At the DFT (r2SCAN) level, ScNbB3 (Cmcm) shows a magnetic moment of 0.0 μB per atom. At the DFT (PBEsol) level, hexagonal AgO₂Y (P6₃/mmc) shows a V/N of 16 Å³ per atom.